1. SrCdSn2O6 (space group R3): DFT (r2SCAN) high-frequency dielectric constant ε∞ (r2SCAN) 4.28